Calculated properties

Crystal; Symmetry; Functional; Result
Li2TiS3; Immm; r²SCAN; formation enthalpy -1.51 eV atom⁻¹
KCaH3; Pnma; HSE; calculated band-gap energy 4.53 eV